Calculated properties

compound	symmetry	case	method	migration energy (Em) parallel to [0 0 1] [eV]
corundum Al2O3	R-3c, No. 167	Zr_{i} diffusion, 2+ charge state	hybrid DFT (HSE06)	2.86